LaZn2Si2 in I4/mmm, #139 / DFT-PBEsol / magnetic moment 0.00 μB per formula unit
Re3Si in R-3c, #167 / DFT-PBEsol / magnetic moment 0.00 μB per formula unit
SrZnNi2F8 in Cmmm, #65 / r2SCAN+U / magnetic moment 0.00 μB per formula unit
Ti3Re2Ga in P4/mmm, #123 / DFT-r2SCAN / magnetic moment 0.00 μB per formula unit
cubic Nb3Sn / DFT-r2SCAN / magnetic moment 0.5 μB per formula unit
LiVF3 in Fddd / r2SCAN+rVV10 / magnetic moment 0.00 μB per formula unit
Pd12CuAg3 in P4/mmm, #123 / DFT-r2SCAN / magnetic moment 1.86 μB per formula unit
MgCdSi2As4 in I-4, #82 / r2SCAN+rVV10 / magnetic moment 0.00 μB per formula unit
Cu3Au-type VPt3 / DFT-r2SCAN / magnetic moment 1.36 μB per formula unit
ZrVN2 in P4/mmm, #123 / DFT-r2SCAN (remark: another spin order may be lower) / magnetic moment 2.17 μB per formula unit
Na3Sc8Zr3S16 in R3m, #160 / DFT-PBEsol / magnetic moment 0.00 μB per formula unit
Ca2Cr2Rh3C4 in Fmmm, #69 / DFT-PBE / magnetic moment 0.00 μB per formula unit
KFeF4 in Pnma, #62 / r2SCAN+U+rVV10 / magnetic moment 0.00 μB per formula unit
MgInCr4Se8 in F-43m, #216 / DFT-r2SCAN / magnetic moment 12.78 μB per formula unit
Cu6CrO8 in Fm-3m, #225 / r2SCAN+U+rVV10 / magnetic moment 0.00 μB per formula unit
Pb4Hf3TeO13 in R3m, #160 / DFT-r2SCAN / magnetic moment 0.00 μB per formula unit
BiCu6O8 in Fm-3m, #225 / DFT-r2SCAN / magnetic moment 0.00 μB per formula unit
ilmenite-type CdGeO3 / DFT-r2SCAN / magnetic moment 0.00 μB per formula unit
KNa4Ca4(AsO4)4F in I4/m, #87 / DFT-r2SCAN / magnetic moment 0.00 μB per formula unit
Hf3TaN4 in Pm-3m, #221 / DFT-r2SCAN / magnetic moment 0.00 μB per formula unit
Hf3Zn3N in Fd-3m / DFT-r2SCAN / magnetic moment 0.00 μB per formula unit
Fe2Ga in P2_1/m, #11 / DFT-r2SCAN (remark: another spin order may be lower) / magnetic moment 5.13 μB per formula unit
CoAg in P-3m1, #164 / revPBE (remark: another spin order may be lower) / magnetic moment 1.69 μB per formula unit
K2Ge4O9 in P63/m / DFT-r2SCAN / magnetic moment 0.00 μB per formula unit